Within r2SCAN meta-GGA, Ca2SnPI3 (No. 123) is found to have a cell volume (Z = 1) of 239.5 Å³.
Within PET-OMAD-S (machine-learned potential), Hf2NbC2N (No. 107) is found to have a cell volume (12 atoms) of 138.6 Å³ and a volume per atom of 11.55 Å³.
C10Cl8 (P21/c) was studied in vdW-DF3-opt2, where its cell volume equals 629.1 Å³ and its number of formula units Z equals 2.
Ga4Ge4TeS3 (Pm) was studied in DFT-LDA, where its cell volume equals 278.6 Å³ and its number of atoms in the cell equals 12.
Within DFT (PBEsol), palladium copper germanide (Pd8CuGe2) (No. 71) is found to have a cell volume (Z = 2) of 319.3 Å³.
tin silicide (SnSi3) (No. 160) was studied in PET-MAD-S 1.6 (machine-learned potential), where its cell volume (hexagonal axes) equals 282.6 Å³, its number of formula units Z equals 3 and its volume per atom equals 23.55 Å³.
Li7OF5 (No. 63) was studied in r2SCAN meta-GGA, where its cell volume (Z = 4) equals 422.8 Å³.
L12 Pd3Fe was studied in DFT (PBE), where its cell volume (4 atoms) equals 58.87 Å³.
Sc2Zr2Ag (I4/mmm) was studied in BEEF-vdW, where its cell volume equals 223.7 Å³ and its number of atoms in the cell equals 10.
AsPTe3 (No. 8) was studied in r²SCAN+D3(BJ), where its cell volume (20 atoms) equals 565.4 Å³.
cadmium chloride (CdCl2) (No. 58) was studied in PET-MAD-S 1.6 (machine-learned potential), where its cell volume (Z = 2) equals 149.7 Å³.
Within rSCAN, LaAg (Pm-3m) is found to have a cell volume of 55.56 Å³, a number of atoms in the cell of 2 and a volume per atom of 27.78 Å³.
Within PET-OMat-S (machine-learned potential), MnPdGa2 intermetallic (No. 123) is found to have a cell volume (4 atoms) of 56.81 Å³ and a volume per atom of 14.20 Å³.
Within DFT (PBEsol), tin tungsten oxide (SnWO5) (No. 107) is found to have a cell volume (14 atoms) of 259.4 Å³ and a volume per atom of 18.53 Å³.
Within DFT-LDA, copper oxide (Cu2O) (No. 224) is found to have a cell volume of 72.64 Å³, a number of atoms in the cell of 6 and a volume per atom of 12.11 Å³.
lithium iridium selenide (LiIrSe2) (No. 164) was studied in DFT (PBEsol), where its cell volume (Z = 1) equals 70.82 Å³.
CuC4N3 (Fdd2) was studied in r2SCAN meta-GGA, where its cell volume equals 1411 Å³ and its number of atoms in the cell equals 64.
Within revTPSS, TiOCl (Pmmn) (remark: it relaxed far from the starting structure) is found to have a cell volume of 121.3 Å³ and a number of atoms in the cell of 6.
Within MACE-MPA-0 (machine-learned potential), NbAu2Ga (Cmmm) is found to have a cell volume (8 atoms) of 137.8 Å³.
Within DFT (PBEsol), Si4C3Ge (No. 25) is found to have a cell volume of 97.93 Å³ and a number of atoms in the cell of 8.
pyrite FeS2 was studied in PET-OMAD-S (machine-learned potential), where its cell volume (Z = 4) equals 151.0 Å³.
Within r²SCAN+rVV10, Cd5ZnSSe5 (No. 146) is found to have a cell volume (hexagonal axes) of 962.8 Å³ and a number of atoms in the cell of 36.
CaAgAu2Ga2 intermetallic (No. 164) was studied in r2SCAN meta-GGA, where its cell volume equals 117.7 Å³ and its number of formula units Z equals 1.
zirconium gallium carbide (Zr7Ga4C5) (No. 164) was studied in r2SCAN meta-GGA, where its cell volume equals 248.8 Å³ and its number of formula units Z equals 1.
Within PET-MAD-S 1.6+D3(BJ) (machine-learned potential), Cd7S5Se2 (No. 160) is found to have a cell volume (hexagonal axes) of 1087 Å³ and a number of formula units Z of 3.
Within r²SCAN+rVV10, Sc2TiO5 (Pmmn) is found to have a cell volume (16 atoms) of 197.6 Å³ and a volume per atom of 12.35 Å³.
Within r2SCAN meta-GGA, antiperovskite Ni3InN is found to have a cell volume (Z = 1) of 56.50 Å³.
Within r2SCAN meta-GGA, rubidium copper hafnium telluride (RbCuHf2Te5) (No. 63) is found to have a cell volume of 1195 Å³, a number of formula units Z of 4 and a volume per atom of 33.20 Å³.
Within r2SCAN meta-GGA, Ag5Sn2 intermetallic (No. 123) (remark: doubtful: it relaxed to a cell whose proportions differ from the given one's by over 8%) is found to have a cell volume of 143.3 Å³, a number of formula units Z of 1 and a volume per atom of 20.47 Å³.
CdMg7S5Se3 (P3m1) was studied in DFT (PBEsol), where its cell volume equals 386.0 Å³ and its number of atoms in the cell equals 16.
Within DFT (PBEsol), GeSi3 (P-4m2) is found to have a cell volume of 82.56 Å³, a number of formula units Z of 1 and a volume per atom of 20.64 Å³.
Within r2SCAN meta-GGA, titanium rhodium carbide (Ti3RhC2) (No. 194) is found to have a cell volume of 142.2 Å³ and a number of formula units Z of 2.